DFT results

When HfPd2Pt (P4/mmm) is calculated with DFT-r2SCAN, the magnetic moment per formula unit is 0.00 μB.
When Re<sub>2</sub>Ba<sub>3</sub>O<sub>9</sub> (R-3m, no. 166) is calculated with DFT-r2SCAN (remark: the magnetic order is undecided), the magnetic moment per formula unit is 0.00 μB.
We ran r²SCAN+rVV10 on Zn2OTe (P41212) and found that its magnetic moment per formula unit is 0.00 μB.
We ran rev-vdW-DF2 on Ho<sub>2</sub>Te<sub>5</sub> (Cmcm, no. 63) (remark: 4f moments left out) and found that its magnetic moment per formula unit is 0.00 μB.
When Pd<sub>5</sub>Mn<sub>3</sub> (Cmmm, no. 65) is calculated with DFT-r2SCAN, the magnetic moment per formula unit is 4.26 μB.
We ran DFT-PBEsol on PdPtMn<sub>2</sub> (Pmmm, no. 47) (remark: not the ground state) and found that its magnetic moment per formula unit is 8.70 μB.
When NbHgSe<sub>3</sub> (P4/nmm, no. 129) is calculated with r²SCAN+rVV10, the magnetic moment per formula unit is 0.00 μB.
We ran DFT-r2SCAN on Ac<sub>4</sub>GeTe<sub>3</sub> (Cmmm, no. 65) and found that its magnetic moment per formula unit is 0.00 μB.